DFT results

We ran r2SCAN+rVV10 with the gap of HSE06, with independent particles on CuMg2GaSe4 (space group I-42m) and found that its extinction coefficient k of the film at 633 nm is 0.00 and its refractive index n of the film at 633 nm is 2.56.